Within HSE03, BaLaZn2Si2 (space group P-3m1) is found to have a unit-cell volume of 148.9 Å³ and a number of atoms in the cell of 6. Ag1 Al1 O2 (space group I-42d) was studied in r²SCAN, where its unit-cell volume (16 atoms) equals 202.4 Å³. rock salt TiN (space group Fm-3m) was studied in PBEsol, where its unit-cell volume equals 74.31 Å³, its number of formula units Z equals 4 and its volume per atom equals 9.289 Å³. Ba1 Ir2 Sn2 (space group I4/mmm) was studied in PET-MAD-S 1.6 (machine-learned potential), where its unit-cell volume equals 240.0 Å³, its number of formula units Z equals 2 and its volume per atom equals 24.00 Å³. Within GFN1-xTB (tight binding), B1 Ga2 In1 P4 (space group P3m1) is found to have a unit-cell volume (8 atoms) of 165.2 Å³. Cr2 Li2 Mn1 O24 P6 Ti2 (space group P-1) was studied in r²SCAN+U, where its unit-cell volume equals 441.0 Å³ and its number of atoms in the cell equals 37. Within LDA, S1 Se1 Sn2 (space group Amm2) is found to have a unit-cell volume of 193.6 Å³, a number of formula units Z of 2 and a volume per atom of 24.20 Å³. Within vdW-DF, B1 In1 N2 (space group P-6m2) (remark: doubtful: it relaxed to a cell whose proportions differ from the given one's by over 8%) is found to have a unit-cell volume of 65.91 Å³, a number of formula units Z of 1 and a volume per atom of 16.48 Å³. Within r²SCAN+rVV10, Ba3Pt2Bi3 (space group Cmcm) is found to have a unit-cell volume of 994.9 Å³ and a number of atoms in the cell of 32. O6 Si2 Sn1 (space group C2) was studied in r²SCAN, where its unit-cell volume (18 atoms) equals 252.8 Å³. Within PBE, Cu6InSn (space group Pmm2) is found to have a unit-cell volume (8 atoms) of 124.6 Å³. SnBr2 (space group P-3m1) was studied in rev-vdW-DF2, where its unit-cell volume equals 102.0 Å³ and its number of formula units Z equals 1. Within r²SCAN+rVV10, Al1 Ga7 Sb8 (space group F-43m) is found to have a unit-cell volume (64 atoms) of 1826 Å³. Ac2TiO2N2 (space group Imm2) was studied in r²SCANh, where its unit-cell volume (Z = 2) equals 212.0 Å³ and its volume per atom equals 15.14 Å³. Within MACE-MPA-0 (machine-learned potential), Co1 Pd3 Y2 (space group R-3m) is found to have a unit-cell volume (hexagonal axes, 18 atoms) of 333.6 Å³. TlCr4VS8 (space group C2/m) was studied in r²SCAN, where its unit-cell volume (28 atoms) equals 521.4 Å³. Within r²SCAN+U, KNaMo3O10 (space group Pnma) is found to have a unit-cell volume (Z = 4) of 857.4 Å³. Within mBEEF, In1 La1 S2 (space group Amm2) is found to have a unit-cell volume of 192.1 Å³ and a number of formula units Z of 2. Within PBEsol, Li3V2Sb4 (space group P63/mmc) is found to have a unit-cell volume of 342.2 Å³ and a number of atoms in the cell of 18. Within r²SCAN+U, brownmillerite Ca2Co2O5 (space group Pbcm) is found to have a unit-cell volume (72 atoms) of 855.4 Å³. Ba2 Ge4 Se7 Te3 (space group F-43m) was studied in r²SCAN+rVV10, where its unit-cell volume equals 4006 Å³ and its number of formula units Z equals 8. Fe4 Nd1 Sb12 (space group Im-3) was studied in r²SCAN, where its unit-cell volume (Z = 2) equals 772.1 Å³. Within r²SCAN+U, Cu1 Mn1 O4 Pd1 (space group Imma) is found to have a unit-cell volume of 309.4 Å³ and a number of formula units Z of 4. Ba2 F7 Y1 (space group P21) was studied in r²SCAN, where its unit-cell volume equals 346.8 Å³ and its number of formula units Z equals 2. Within r²SCAN, Au3 Ca2 La1 (space group P4/mmm) is found to have a unit-cell volume (Z = 1) of 148.0 Å³. Within PBEsol, Cu2 In1 O4 Sc1 (space group P-3m1) is found to have a unit-cell volume (8 atoms) of 105.0 Å³. Within r²SCAN, Sr3SnS4 (space group Pm-3m) is found to have a unit-cell volume (8 atoms) of 215.1 Å³. Within PET-OMAD-S (machine-learned potential), Be2 Mg3 Se4 Te1 (space group Imm2) is found to have a unit-cell volume of 458.9 Å³ and a number of atoms in the cell of 20. Ge1 O8 Sn3 (space group I-42m) was studied in PBEsol, where its unit-cell volume equals 261.2 Å³, its number of formula units Z equals 2 and its volume per atom equals 10.88 Å³. Within HSE06, Ba1 Ca7 Ge16 O40 (space group C2) is found to have a unit-cell volume (128 atoms) of 1486 Å³. B4P3Sb (space group Amm2) was studied in r²SCAN, where its unit-cell volume (Z = 2) equals 210.8 Å³. Within EAM (force field), Co1 Ni3 Ta2 (space group R-3m) is found to have a unit-cell volume (hexagonal axes) of 229.4 Å³ and a number of formula units Z of 3.